Calculated properties

## CaPt₅ (space group P6/mmm)
SevenNet-l3i5 (machine-learned potential) results
volume of the unit cell: 111.7 Å³
number of atoms in the cell: 6

## Al₆As₂PSb₃ (space group P31m)
DFT (r2SCAN) results
unit cell volume (12 atoms): 307.4 Å³

## ThCu2H2 (space group P6/mmm)
DFT (r2SCAN) results
unit cell volume: 61.30 Å³
number of formula units Z: 1

## CaLa₃Fe₄C₄ (space group I4mm)
DFT (r2SCAN) results
unit cell volume (Z = 2): 404.0 Å³